First-principles data

Within r²SCAN + spin-orbit coupling, electrons in Li4WO5 (P-1) is found to have a peak thermoelectric power factor per relaxation time at 300 K of 15 ×10¹⁰ W/(m K² s), a peak thermoelectric power factor per relaxation time at 600 K of 17 ×10¹⁰ W/(m K² s) and a peak thermoelectric power factor per relaxation time at 900 K of 15 ×10¹⁰ W/(m K² s).
Within HSE06 + spin-orbit coupling, electrons in CuInHfS4 (Imma) is found to have a peak relaxation-time-normalized power factor at 300 K with S at least 100 μV K⁻¹ in absolute value of 2.5 ×10¹⁰ W/(m K² s), a peak relaxation-time-normalized power factor at 600 K with S at least 100 μV K⁻¹ in absolute value of 8.5 ×10¹⁰ W/(m K² s) and a peak relaxation-time-normalized power factor at 900 K with S at least 100 μV K⁻¹ in absolute value of 20 ×10¹⁰ W/(m K² s).
Hole carriers in InAs<sub>3</sub>O<sub>9</sub> (Cc, no. 9) was studied in HSE06 + spin-orbit coupling, where its peak thermoelectric power factor per relaxation time at 300 K equals 6.4 ×10¹⁰ W/(m K² s), its peak thermoelectric power factor per relaxation time at 600 K equals 7.7 ×10¹⁰ W/(m K² s) and its peak thermoelectric power factor per relaxation time at 900 K equals 7.6 ×10¹⁰ W/(m K² s).
Hole carriers in Rb<sub>2</sub>PtTe<sub>2</sub> (Immm, no. 71) was studied in r²SCAN + spin-orbit coupling (remark: The undoped crystal's own electrons and holes change the coefficient by 10 μV/K or more up to 10¹⁹ per cm³ at 900 K, and the second set's often at heavier doping and lower temperature too. Those values hang on the gap, and on giving electrons and holes the same relaxation time. r2SCAN usually makes a gap too narrow. HSE06 gives these bands a gap of 1.57 eV), where its peak thermoelectric power factor per relaxation time at 300 K equals 30 ×10¹⁰ W/(m K² s), its peak thermoelectric power factor per relaxation time at 600 K equals 51 ×10¹⁰ W/(m K² s) and its peak thermoelectric power factor per relaxation time at 900 K equals 62 ×10¹⁰ W/(m K² s).
Within r²SCAN + spin-orbit coupling, electrons in Ag2TeS3 (Cc) is found to have a peak thermoelectric power factor per relaxation time at 300 K of 11 ×10¹⁰ W/(m K² s), a peak thermoelectric power factor per relaxation time at 600 K of 23 ×10¹⁰ W/(m K² s) and a peak thermoelectric power factor per relaxation time at 900 K of 28 ×10¹⁰ W/(m K² s).
Hole carriers in ZnAl<sub>4</sub>O<sub>7</sub> (C2/c, no. 15) was studied in HSE06 + spin-orbit coupling (remark: The holes are so heavy that they may hop rather than move in bands, which the calculation assumes), where its peak thermoelectric power factor per relaxation time at 600 K equals 9.9 ×10¹⁰ W/(m K² s) and its peak thermoelectric power factor per relaxation time at 900 K equals 9.8 ×10¹⁰ W/(m K² s).
P-type transport in NdRbTe2 (R-3m) was studied in DFT-HSE06, where its peak thermoelectric power factor per relaxation time at 300 K equals 9.0 ×10¹⁰ W/(m K² s), its peak thermoelectric power factor per relaxation time at 600 K equals 21 ×10¹⁰ W/(m K² s) and its peak thermoelectric power factor per relaxation time at 900 K equals 33 ×10¹⁰ W/(m K² s).
Conduction electrons in Ba<sub>2</sub>Mg<sub>3</sub>F<sub>10</sub> (C2/m, no. 12) was studied in r²SCAN + spin-orbit coupling, where its peak thermoelectric power factor per relaxation time at 300 K equals 3.0 ×10¹⁰ W/(m K² s), its peak thermoelectric power factor per relaxation time at 600 K equals 8.1 ×10¹⁰ W/(m K² s) and its peak thermoelectric power factor per relaxation time at 900 K equals 14 ×10¹⁰ W/(m K² s).